Calculated properties

1. Cu3W13 in Amm2: DFT-PBEsol unit cell volume (32 atoms) 482.5 Å³